First-principles data

* ScIr2Ga3 (space group Cmcm): r2SCAN unscreened Drude plasma frequency ħω_p 4.60 eV, smallest eigenvalue of the unscreened plasma frequency tensor 3.80 eV, position of the lowest plasmon resonance 14.77 eV, Q_LSP (−ε′/ε″) at 633 nm 0.13, absorptance averaged over the solar spectrum in the opaque limit 43 %, light transmittance τv of a 10 nm layer 27 %
* Hf-Ti-Ni-Rh compound HfTiNiRh (space group F4̄3m, #216): r2SCAN unscreened Drude plasma frequency ħω_p 5.37 eV, position of the lowest plasmon resonance 13.98 eV, Q_LSP (−ε′/ε″) at 633 nm 0.07, absorptance averaged over the solar spectrum in the opaque limit 40 %, light transmittance τv of a 10 nm layer 44 %, avg. Im ε_inter for λ from 800 to 2500 nm 30
* Ti-In compound Ti₈In (space group I4/mmm, #139): r2SCAN unscreened Drude plasma frequency ħω_p 2.15 eV, smallest eigenvalue of the unscreened plasma frequency tensor 2.01 eV, position of the lowest plasmon resonance 16.86 eV, Q_LSP (−ε′/ε″) at 633 nm 0.12, absorptance averaged over the solar spectrum in the opaque limit 41 %, light transmittance τv of a 10 nm layer 22 %
* NbCoB₃ (niobium cobalt boride) (space group Cmcm, #63): r2SCAN unscreened Drude plasma frequency ħω_p 3.90 eV, smallest eigenvalue of the unscreened plasma frequency tensor 3.22 eV, position of the lowest plasmon resonance 23.58 eV, absorptance averaged over the solar spectrum in the opaque limit 42 %, light transmittance τv of a 10 nm layer 19 %, hyperbolic bandwidth 0.00 eV
* IrTe₂S₆ (space group C2/m, #12): r2SCAN+rVV10 unscreened Drude plasma frequency ħω_p 1.65 eV, smallest eigenvalue of the unscreened plasma frequency tensor 1.05 eV, position of the lowest plasmon resonance 20.24 eV, interband transition threshold 0.36 eV, absorptance averaged over the solar spectrum in the opaque limit 66 %, light transmittance τv of a 10 nm layer 44 %
* BaFeF₆ (barium iron fluoride) (space group R3̄m, #166): r2SCAN+U unscreened Drude plasma frequency ħω_p 1.39 eV, smallest eigenvalue of the unscreened plasma frequency tensor 1.21 eV, position of the lowest plasmon resonance 1.06 eV, optical transparency window width ΔE above the plasmon 0.72 eV, absorptance averaged over the solar spectrum in the opaque limit 86 %, light transmittance τv of a 10 nm layer 86 %
* ScMg₂ZrAg₂Au₂ (space group P4̄m2, #115): r2SCAN unscreened Drude plasma frequency ħω_p 4.63 eV, smallest eigenvalue of the unscreened plasma frequency tensor 4.54 eV, position of the lowest plasmon resonance 11.61 eV, Q_LSP (−ε′/ε″) at 633 nm 0.27, absorptance averaged over the solar spectrum in the opaque limit 40 %, light transmittance τv of a 10 nm layer 39 %
* PdCu6 (space group R-3m): r2SCAN unscreened Drude plasma frequency ħω_p 7.51 eV, smallest eigenvalue of the unscreened plasma frequency tensor 7.15 eV, Q_LSP (−ε′/ε″) at 633 nm 0.98, absorptance averaged over the solar spectrum in the opaque limit 24 %, light transmittance τv of a 10 nm layer 33 %, hyperbolic bandwidth 0.00 eV
* SrNi2Sn (space group P63/mmc): r2SCAN unscreened Drude plasma frequency ħω_p 5.13 eV, smallest eigenvalue of the unscreened plasma frequency tensor 2.08 eV, position of the lowest plasmon resonance 11.79 eV, absorptance averaged over the solar spectrum in the opaque limit 45 %, light transmittance τv of a 10 nm layer 37 %, hyperbolic bandwidth 0.62 eV
* Pd₇InP₂ (palladium indium phosphide) (space group I4/mmm, #139): r2SCAN unscreened Drude plasma frequency ħω_p 4.47 eV, smallest eigenvalue of the unscreened plasma frequency tensor 4.37 eV, position of the lowest plasmon resonance 16.07 eV, Q_LSP (−ε′/ε″) at 633 nm 0.34, absorptance averaged over the solar spectrum in the opaque limit 40 %, light transmittance τv of a 10 nm layer 27 %
* Zr-Pd-Zn-Ga compound ZrPd₄Zn₂Ga (space group P4/mmm, #123): r2SCAN unscreened Drude plasma frequency ħω_p 5.30 eV, smallest eigenvalue of the unscreened plasma frequency tensor 4.18 eV, position of the lowest plasmon resonance 12.87 eV, absorptance averaged over the solar spectrum in the opaque limit 43 %, light transmittance τv of a 10 nm layer 30 %, hyperbolic bandwidth 0.00 eV
* Y-Ru-Au compound Y₃RuAu₂ (space group P4/mmm, #123): r2SCAN unscreened Drude plasma frequency ħω_p 4.95 eV, smallest eigenvalue of the unscreened plasma frequency tensor 4.87 eV, position of the lowest plasmon resonance 11.54 eV, Q_LSP (−ε′/ε″) at 633 nm 0.15, absorptance averaged over the solar spectrum in the opaque limit 41 %, light transmittance τv of a 10 nm layer 35 %